| Crystal | Symmetry | Method | Result |
|---|---|---|---|
| Hf4ZrFe5 | P4/mmm | HSE06 | conventional cell volume 154.7 Å³; number of formula units Z 1 |
| H₂MgMnO₄ | Pm | r²SCAN | conventional cell volume (Z = 1) 62.72 Å³ |
| C₃Ta₂Ti | P3̄m1 | PET-OMAD-S (machine-learned potential) | conventional cell volume (Z = 1) 63.63 Å³ |
| CdS | Cmc2₁ | PET-OMat-S (machine-learned potential) | conventional cell volume (Z = 4) 209.4 Å³; volume per atom 26.17 Å³ |
| Fe₅Ga₃Ge₂ | Cmcm | r²SCAN | conventional cell volume 550.8 Å³; number of atoms in the cell 40; volume per atom 13.77 Å³ |
| Y2Rh3Ge | R-3m | PBEsol | conventional cell volume (hexagonal axes) 310.5 Å³; number of formula units Z 3; volume per atom 17.25 Å³ |
| AsSiTa | P3₂12 | PET-OMat-S (machine-learned potential) | conventional cell volume (Z = 3) 142.5 Å³ |
| PPt | R3̄m | PBEsol | conventional cell volume (hexagonal axes) 194.2 Å³; number of formula units Z 6 |
| Au₄Cd₂La₅Y | I4mm | MACE-MPA-0 (machine-learned potential) | conventional cell volume 662.4 Å³; number of formula units Z 2; volume per atom 27.60 Å³ |
| BaCaMgN₄W | P1̄ | r²SCAN | conventional cell volume (Z = 4) 492.2 Å³; volume per atom 15.38 Å³ |
| B₁₂Li₂Ti₅ | R3̄m | r²SCAN+rVV10 | conventional cell volume (hexagonal axes) 518.7 Å³; number of formula units Z 3; volume per atom 9.100 Å³ |
| AsCsLiNa | R3m | HSE06 | conventional cell volume (hexagonal axes) 393.6 Å³; number of atoms in the cell 12 |
| HfLi₂O₃ | C2/c | HSE06 | conventional cell volume (24 atoms) 240.0 Å³ |
| Ba₃O₃Si | P4/nbm | r²SCAN | conventional cell volume 610.7 Å³; number of formula units Z 4; volume per atom 21.81 Å³ |
| AlBMo MAB phase | - | r²SCAN | conventional cell volume 138.6 Å³; number of atoms in the cell 12 |
| AgF₆Li | R3̄ | r²SCAN+rVV10 | conventional cell volume (hexagonal axes, 24 atoms) 273.6 Å³ |
| Mg₂₆Se₂₇Si | Fm3̄m | r²SCAN | conventional cell volume (Z = 4) 4432 Å³ |
| InGa5PBi5 | Pmm2 | PET-OMat-S (machine-learned potential) | conventional cell volume 388.5 Å³; number of formula units Z 1; volume per atom 32.37 Å³ |
| O₃RbV | Pbcm | r²SCAN+rVV10 | conventional cell volume 332.6 Å³; number of formula units Z 4 |
| AlCu | P4/mmm | LDA | conventional cell volume (Z = 1) 25.27 Å³; volume per atom 12.64 Å³ |
| VPd6Au2 | C2/m | MACE-MPA-0 (machine-learned potential) | conventional cell volume 283.1 Å³; number of formula units Z 2 |
| Cd₅Se₆Sr | C2/m | PET-OMat-S+D3(BJ) (machine-learned potential) | conventional cell volume (24 atoms) 573.5 Å³ |
| B4N2PAs | Cm | r²SCAN | conventional cell volume (16 atoms) 164.3 Å³ |
| HfZrCl8 | P2 | optB88-vdW | conventional cell volume 269.2 Å³; number of formula units Z 1; volume per atom 26.92 Å³ |